First-principles data

When WMoTe4 (Amm2) is calculated with rev-vdW-DF2, the cell volume V is 313.0 Å³ and the number of atoms in the cell is 12. When InNiZrLi (P4222) is calculated with r2SCAN, the cell volume V (16 atoms) is 266.9 Å³. We ran r2SCAN on KAl(SO4)2 (P-3m1) and found that its cell volume V (Z = 1) is 162.2 Å³. When InTiZrHf (Pmmm) is calculated with PET-OMat-S (machine-learned potential), the cell volume V (4 atoms) is 83.16 Å³.